{"formula": "Ti2VPt5", "sg": "Ibam", "xc": "r2SCAN meta-GGA", "volume of the unit cell (32 atoms) [Å³]": 483.5}
{"formula": "monoclinic Li2Mn3SbO8", "sg": "#12", "xc": "r²SCAN+U", "volume of the unit cell (28 atoms) [Å³]": 307.2, "volume per atom [Å³]": 10.97}